First-principles data

compound & space group & method & computed bandgap energy [eV] \\
\hline
MgGa2V3O8 & C2/m & HSE06 & 0.00 \\
Na2SrSnBr6 & R3 & r²SCAN+SOC & 3.66 \\
V6O11 & P-1 & r²SCAN+U & 0.39 \\
ZnAlBiTe & P3m1 & G0W0 with spin-orbit coupling & 0.66 \\